DFT results

LiPd2B [R3m] by r²SCAN -> magnetic moment 0.00 μB per formula unit
NbC (niobium carbide) [P6_3/mmc, No. 194] by r²SCAN -> magnetic moment 0.00 μB per formula unit
Zr2W3N6 [P63/mcm] by r2SCAN+rVV10 -> magnetic moment 0.00 μB per formula unit
Li7GaNb8O16 (lithium gallium niobium oxide) [P-3m1, No. 164] by r²SCAN -> magnetic moment 0.00 μB per formula unit
Sb4S3 [Pnma] by r2SCAN+D4 -> magnetic moment 0.00 μB per formula unit
Cs6Cu2F9 (cesium copper fluoride) [Cm, No. 8] by GGA-PBE -> magnetic moment 1.00 μB per formula unit
C6H5N3 [P2_1/m, No. 11] by r²SCAN -> magnetic moment 0.00 μB per formula unit
Mg5CoS6 (magnesium cobalt sulfide) [C2/m, No. 12] by HSE12s (remark: another spin order may be lower) -> magnetic moment 3.0 μB per formula unit
AlMoF6 (aluminum molybdenum fluoride) [Fm-3m, No. 225] by GGA-PBE -> magnetic moment 0.00 μB per formula unit
Ni5CuSiAs2 [Amm2, No. 38] by r²SCAN -> magnetic moment 0.00 μB per formula unit
L12 HfRh3 by SCAN -> magnetic moment 0.00 μB per formula unit
Fe4O5 (iron oxide) [Cmcm, No. 63] by OFR2 (remark: not the ground state) -> magnetic moment 17.95 μB per formula unit
Rb2Ba5MgFe4W2O19 [P6_3mc, No. 186] by r2SCANh (remark: the magnetic order is undecided) -> magnetic moment 0.00 μB per formula unit
Mn4Pd4Ge (manganese palladium germanide) [I4/mmm, No. 139] by r²SCAN (remark: not the ground state) -> magnetic moment 17.40 μB per formula unit
TaNbCo10 intermetallic [C2/m, No. 12] by SCAN+rVV10 (remark: another spin order may be lower) -> magnetic moment 13.16 μB per formula unit
MnSe (manganese selenide) [R-3m, No. 166] by LAK -> magnetic moment 0.00 μB per formula unit
Zn2AsBr [I-42d, No. 122] by HSE06+D3 -> magnetic moment 0.00 μB per formula unit
Ba2NiWO6 (barium nickel tungsten oxide) [Fm-3m, No. 225] by r2SCAN+U -> magnetic moment 0.00 μB per formula unit
SrGa2B2O7 [Cmcm, No. 63] by r2SCANh -> magnetic moment 0.00 μB per formula unit
UO2(OH) [Pna2_1, No. 33] by r2SCAN+rVV10 -> magnetic moment 0.00 μB per formula unit
Ag2Sn2Te3 (silver tin telluride) [R-3m, No. 166] by HSE06+D3 -> magnetic moment 0.00 μB per formula unit
Ti3Co3GeSi2 [P-6, No. 174] by GGA-PBE -> magnetic moment 0.36 μB per formula unit
Cs2CuBr4 [Pnma] by r2SCAN+U+rVV10 -> magnetic moment 0.00 μB per formula unit
Pr9Ga4 intermetallic [I4/m, No. 87] by r²SCAN (remark: 4f moments left out) -> magnetic moment 0.00 μB per formula unit
half-Heusler TiCoSb [F-43m, No. 216] by r2SCAN0 -> magnetic moment 0.00 μB per formula unit
Ti4CrCu3 intermetallic [P4/mmm, No. 123] by r²SCAN (remark: another spin order may be lower) -> magnetic moment 2.62 μB per formula unit
Zn2SnSiP4 [I-4] by HSE -> magnetic moment 0.00 μB per formula unit
FeIr6Cu intermetallic [P4/mmm, No. 123] by r²SCAN (remark: another spin order may be lower) -> magnetic moment 4.65 μB per formula unit
Cs2MoNaF6 (cesium molybdenum sodium fluoride) [Fm-3m, No. 225] by r²SCAN (remark: other calculations of this phase find no net moment) -> magnetic moment 3.0 μB per formula unit
Sc2O3 (scandium oxide) [R-3c, No. 167] by HSE -> magnetic moment 0.00 μB per formula unit
Er2BiTe (erbium bismuth telluride) [R-3m, No. 166] by r²SCAN (remark: another spin order may be lower) -> magnetic moment 5.32 μB per formula unit
Sc2Ni9Ga intermetallic [P4/mmm, No. 123] by r²SCAN (remark: another spin order may be lower) -> magnetic moment 2.17 μB per formula unit